Calculated properties

[r2SCAN meta-GGA] CaV2O6 [C2/c], at 300 K: median group velocity v_g of the heat carriers = 2.7 km s⁻¹
[r2SCAN meta-GGA] orthorhombic SrGd2O4 [Pnma], temperature: 300 K: median speed of the phonons responsible for heat conduction along the hardest heat-flow direction = 2.0 km s⁻¹, median heat-carrier lifetime in the least thermally conductive direction = 11 ps